DFT results

[HSE06+D3] CSe (space group P2₁3) (remark: doubtful: two programs disagree under rev-vdW-DF2): computed electronic band gap = 4.0 eV
[r2SCAN] Ti₅Ga₃S (space group P6₃/mcm): number of electrons in occupied 3p states per S atom = 4.4, occupied S 3p band center relative to the Fermi level = -5.91 eV
[r2SCAN+U] BaNi₂F₆ (space group P3̄1m): distance to the convex hull = 28 meV per atom, ρ = 4.48 g/cc
[r2SCAN with HSE06 band edges] Mg2V2O7 (space group P-1), O vacancy, site 2i at 0.32 0.26 0.23 (remark: further charges may be stable): ZPL (h⁺ capture at q = +1) = 2.71 eV, relaxation energy for hole capture in charge state +1 = 0.95 eV, ⟨ħω⟩ (h⁺ capture, initial q = +1) = 87 meV, lower bound to the Huang-Rhys S factor for hole capture at a centre in charge state +1 = 10.9, crossing-point barrier for nonradiative multiphonon hole capture by the center in charge state +1 = 0.81 eV, luminescence band maximum for radiative capture of a hole by the defect with charge +1 = 1.76 eV
[r2SCAN] EuAgP (space group P6₃/mmc) (remark: metallic, and in good metals electrons carry most of the heat): bulk modulus divided by modulus of rigidity = 1.69, longitudinal sound velocity = 4.02 km s⁻¹, vt = 2.31 km s⁻¹, average sound speed v_avg = 2.57 km s⁻¹, ΘD = 272 K, glass limit of κ_lat = 0.61 W/(m·K)
[r2SCAN+D4] AgNO3 (space group R-3c), Hg substituting for Ag, 1 in 6: M_tot per cell = 1 Bohr magnetons, maximum site-projected spin moment = 0.345 Bohr magnetons
[PBEsol] Fe2RhAu (space group P4/mmm), neutral Fe-on-Rh antisite, 32-atom cell: mean outward displacement of first-shell atoms from the defect site = -0.018 Å, largest displacement of a host atom = 0.027 Å
[r2SCAN] La₂ScNiRh₂Sn₃ (space group Amm2): minimum Ni–Sn interatomic distance = 2.66 Å, minimum Rh–Sn interatomic distance = 2.76 Å, minimum Sc–Ni interatomic distance = 2.90 Å, minimum La–Rh interatomic distance = 3.00 Å
[r2SCAN+rVV10] Ni (001)/tetragonal zirconia-type ZrO₂ (101) stack (remark: this method failed a lab check: a work of adhesion's change between two substrates): W_sep = 1.68 J/m², W_adh (upper limit 2 × metal surface energy) = 1.68 J/m², wetting angle θ = 115 ° [experimental value: Ni on ZrO2: work of adhesion = 0.9 J/m² (liquid metal)]
[r2SCAN+rVV10] FrTl₃Br₈ (space group P3̄m1): electric field gradient Vzz at Fr = -17.7 ×10²¹ V/m², Fr quadrupolar asymmetry parameter ηQ = 0.00
[r2SCAN] Ag2Nb4O11 (space group R3c): electron Fröhlich coupling constant = 3.28, Eb (electron polaron) = 237 meV, average ħω_LO = 70 meV
[r2SCAN+rVV10] Tl2OsCl6 (space group I4/mmm): electric field gradient Vzz at Tl = -2.96 ×10²¹ V/m², Tl quadrupolar asymmetry parameter ηQ = 0.00
[HSE06] MgCdSeTe (space group Cc), (010) surface, 4.4 Å film: surface electron affinity χ = 3.1 eV
[r2SCAN+rVV10] RbTlSe (space group P21/m): mean Rb Bader volume = 29.7 Å³, mean Tl Bader volume = 38.1 Å³, mean Se Bader volume = 40.9 Å³
[r2SCAN] InBi (indium monobismuthide) (space group P4/nmm): plasma energy ħω_p = 3.3 eV, rms Fermi velocity = 0.69 ×10⁶ m/s, density of states at the Fermi level for both spins = 0.27 per eV per atom, EPC constant λ = 0.52, transport electron-phonon coupling constant = 0.48, energy below which phonons contribute 50% of the transport coupling constant λtr = 4.9 meV
[r2SCAN+rVV10 with HSE06 band edges] Zr3Sn2Se8 (space group C2/m), interstitial H, in the growth that favours it most (remark: further charges may be stable): formation energy (EF = Eg/2) = 1.05 eV